Computed values

LDA run on BaZnAsF [P4/nmm] finished: unit cell volume = 159.6 Å³, number of atoms in the cell = 8